Computed values

crystal  space group  method  volume of the conventional unit cell (hexagonal axes) [Å³]  number of formula units Z
In5PAs4  R3m, No. 160  PET-OMat-S (machine-learned potential)  870.3  3